{"formula": "ZnAuCu₂", "sg": "Pmm2, no. 25", "xc": "r²SCAN", "Cu–Zn nearest-neighbor distance [Å]": 2.51, "dNN(Cu–Cu) [Å]": 2.54, "Cu–Au nearest-neighbor distance [Å]": 2.70}
{"formula": "VRb₂I₄Cl₂", "sg": "C2/m, no. 12", "xc": "r2SCAN+U+rVV10", "V–Cl nearest-neighbor distance [Å]": 2.24, "V–I nearest-neighbor distance [Å]": 2.77, "Rb–Cl nearest-neighbor distance [Å]": 3.52}
{"formula": "ordered Sr₀.₅Ca₀.₅AgF₃", "sg": "P2₁/c, no. 14", "xc": "r²SCAN", "Ca–F nearest-neighbor distance [Å]": 2.23, "Ag–F nearest-neighbor distance [Å]": 2.37, "Sr–F nearest-neighbor distance [Å]": 2.38}
{"formula": "CoCaAs₂", "sg": "P4/nmm, no. 129", "xc": "r²SCAN", "Co–As nearest-neighbor distance [Å]": 2.32, "dNN(As–As) [Å]": 2.76, "Ca–As nearest-neighbor distance [Å]": 3.05}
{"formula": "Cr₂Se₃", "sg": "R-3c, no. 167", "xc": "r²SCAN", "Cr–Se nearest-neighbor distance [Å]": 2.52}
{"formula": "BaIrSn2Ge", "sg": "I4mm", "xc": "r²SCAN", "Ir–Ge nearest-neighbor distance [Å]": 2.39, "Ir–Sn nearest-neighbor distance [Å]": 2.66, "Ba–Ge nearest-neighbor distance [Å]": 3.47}
{"formula": "SnYLa₂C", "sg": "P4/mmm, no. 123", "xc": "r²SCAN", "Y–C nearest-neighbor distance [Å]": 2.47, "La–C nearest-neighbor distance [Å]": 2.61, "La–Sn nearest-neighbor distance [Å]": 3.59}
{"formula": "Sn₂In₃Mg₃", "sg": "Pmmm, no. 47", "xc": "r²SCAN", "Mg–Sn nearest-neighbor distance [Å]": 3.15, "Mg–In nearest-neighbor distance [Å]": 3.16, "dNN(In–In) [Å]": 3.27}
{"formula": "ZnGdKTe₃", "sg": "Cmcm, no. 63", "xc": "r2SCAN+rVV10", "Zn–Te nearest-neighbor distance [Å]": 2.63, "Gd–Te nearest-neighbor distance [Å]": 3.10, "K–Te nearest-neighbor distance [Å]": 3.53}
{"formula": "Th₂Tl₃NaSe₆", "sg": "C2/m, no. 12", "xc": "r2SCAN+rVV10", "Th–Se nearest-neighbor distance [Å]": 2.75, "Na–Se nearest-neighbor distance [Å]": 3.01, "Tl–Se nearest-neighbor distance [Å]": 3.20}
{"formula": "Pd₁₄RhNi", "sg": "Amm2, no. 38", "xc": "r²SCAN", "Ni–Pd nearest-neighbor distance [Å]": 2.70, "Rh–Pd nearest-neighbor distance [Å]": 2.71, "dNN(Pd–Pd) [Å]": 2.72}
{"formula": "Sc₆YTe₈", "sg": "Fm-3m, no. 225", "xc": "r2SCAN+rVV10", "Sc–Te nearest-neighbor distance [Å]": 2.93, "Y–Te nearest-neighbor distance [Å]": 3.06}
{"formula": "Cr₃Fe₂O₁₂", "sg": "Pbcn, no. 60", "xc": "r2SCAN+U", "Cr–O nearest-neighbor distance [Å]": 1.63, "Fe–O nearest-neighbor distance [Å]": 1.96}
{"formula": "Ca4MgAu", "sg": "C2/c", "xc": "r²SCAN", "Ca–Au nearest-neighbor distance [Å]": 3.03, "Ca–Mg nearest-neighbor distance [Å]": 3.43}
{"formula": "CsSbPoO6", "sg": "Imma", "xc": "r²SCAN", "Sb–O nearest-neighbor distance [Å]": 1.95, "Po–O nearest-neighbor distance [Å]": 2.03, "Cs–O nearest-neighbor distance [Å]": 3.16}
{"formula": "NpTlRb₂S₄", "sg": "P2/m, no. 10", "xc": "r2SCAN+rVV10", "Np–S nearest-neighbor distance [Å]": 2.54, "Tl–S nearest-neighbor distance [Å]": 3.03, "Rb–S nearest-neighbor distance [Å]": 3.21}
{"formula": "rhombohedral USrO₄", "xc": "r²SCAN", "U–O nearest-neighbor distance [Å]": 1.97, "Sr–O nearest-neighbor distance [Å]": 2.53}
{"formula": "VHfSe₄", "sg": "C2/m, no. 12", "xc": "r2SCAN+rVV10", "V–Se nearest-neighbor distance [Å]": 2.53, "Hf–Se nearest-neighbor distance [Å]": 2.63}
{"formula": "K₂CrCl₅·H₂O", "sg": "Pnma, no. 62", "xc": "r2SCAN+U", "O–H nearest-neighbor distance [Å]": 0.98, "Cr–O nearest-neighbor distance [Å]": 2.01, "H–Cl nearest-neighbor distance [Å]": 2.12, "Cr–Cl nearest-neighbor distance [Å]": 2.34, "K–Cl nearest-neighbor distance [Å]": 3.22}
{"formula": "Ga₄PdBa₄", "sg": "P4₂/nmc, no. 137", "xc": "r²SCAN", "dNN(Ga–Ga) [Å]": 2.71, "Pd–Ga nearest-neighbor distance [Å]": 2.77, "Ba–Pd nearest-neighbor distance [Å]": 2.97}
{"formula": "Ga₃CoLa₃Si₂", "sg": "P-62m, no. 189", "xc": "r²SCAN", "Co–Ga nearest-neighbor distance [Å]": 2.70, "Ga–Si nearest-neighbor distance [Å]": 2.87, "La–Co nearest-neighbor distance [Å]": 2.87}
{"formula": "GaAu₄Sc₅", "sg": "P4/mmm, no. 123", "xc": "r²SCAN", "Sc–Au nearest-neighbor distance [Å]": 2.90, "Sc–Ga nearest-neighbor distance [Å]": 2.91}
{"formula": "Ru₃W", "sg": "I4/mmm, no. 139", "xc": "r²SCAN", "dNN(Ru–Ru) [Å]": 2.70, "W–Ru nearest-neighbor distance [Å]": 2.70}
{"formula": "Au₅Pt₃La₄", "sg": "Pm, no. 6", "xc": "r²SCAN", "dNN(Au–Au) [Å]": 2.84, "Pt–Au nearest-neighbor distance [Å]": 2.85, "La–Pt nearest-neighbor distance [Å]": 3.01}